DFT results

Q: What does r2SCAN with HSE06 band edges give for interstitial Sc in ZnSc2S4 in Fd-3m (in the growth that favours it most) (remark: further charges may be stable)?
A: The defect formation energy at the valence band maximum (q = +3) is -3.02 eV, the defect formation energy at the valence band maximum (q = +2) is -1.89 eV, the defect formation energy at the valence band maximum (q = +1) is -0.57 eV and the defect formation energy at the valence band maximum (q = 0) is 0.98 eV.

Q: What does PBEsol give for B₂CaLaNi₆Pt₂ in P6/mmm (+1% (0001) biaxial strain)?
A: The electronic density of states near the Fermi level (within about 0.4 eV) is 0.469 states/eV per atom, the energy difference ΔE with respect to the unstrained lattice is 2.541 meV/atom and the average in-plane stress (tensile positive) is 3.057 GPa.

Q: What does r2SCAN+rVV10 give for CrPdRb₂S₄ in Fddd?
A: The number of electrons in occupied 4p states per Rb atom is 6.0, the occupied Rb 4p band center relative to the valence band maximum is -11.02 eV, the number of electrons in occupied 4d states per Pd atom is 9.0, the occupied Pd 4d band center relative to the valence band maximum is -2.96 eV, the number of electrons in occupied 3d states per Cr atom is 5.1 and the occupied Cr 3d band center relative to the valence band maximum is -3.29 eV.

Task: estimate the r²SCAN result for InS₆Ta₃ in P6₃/mcm.
Answer: imaginary part of the dielectric constant due to interband transitions at 3 eV 7.8 and imaginary part of the dielectric constant due to interband transitions at 5 eV 10

Q: What does r²SCAN give for NiPt₃Sc₂ in Cmmm (remark: metallic, and in good metals electrons carry most of the heat)?
A: The Pugh's ductility index (B/G) is 2.32, the P-wave velocity V_P is 4.65 km/s, the transverse sound velocity is 2.43 km/s, the mean sound speed is 2.72 km/s, the Debye characteristic temperature is 325 K and the minimal lattice thermal conductivity (k_min) is 0.85 W/mK.

Q: What does r²SCAN give for Ac₂H₈Sr in Immm?
A: The ΔE_f is -0.68 eV atom⁻¹.

Task: estimate the r²SCAN result for the GePPt₅ (1 0 3) surface in P4/mmm (remark: perhaps lowered by a distortion).
Answer: surface energy 0.85 J/m^2

Task: estimate the PBEsol result for Co₄Ni₅Pt in C2/m.
Answer: theoretical E_gap 0.00 eV

Task: estimate the r2SCAN+U result for MgO₈P₂SrV in P1̄ (evaluated at temperature T = 600 K).
Answer: cubic force at classical thermal amplitudes (% of harmonic) 19, Γ_4ph as a percentage of Γ_total for heat-carrying phonons 21 and coherences' conductivity κ_C as a percentage of total lattice thermal conductivity 37

Q: What does r²SCAN give for O₆Si₂Sn in C2/c?
A: The elastic modulus c44 is 54.4 GPa, the elastic modulus c55 is 60.8 GPa, the elastic modulus c66 is 86.3 GPa, the elastic modulus c15 is 1.9 GPa, the elastic modulus c25 is -7.6 GPa and the elastic modulus c35 is -16.3 GPa.

Task: estimate the r2SCAN+rVV10 shifted to the HSE06 gap result for CeK₄Pu₃S₈ in R3̄m.
Answer: refractive index extrapolated to infinite wavelength 2.15, ε_∞ 4.62, n(589 nm) 2.28, Δn (long-wavelength limit) 0.234, Δn at 589 nm 0.344 and direct optical absorption onset E_onset at 1 μm⁻¹ 2.37 eV

Task: estimate the r2SCAN+U+rVV10 result for Br₆Mn₂V in C2/m.
Answer: unsigned quadrupole coupling constant (QCC) of V 0.380 MHz and highest ν_NQR(V) 0.081 MHz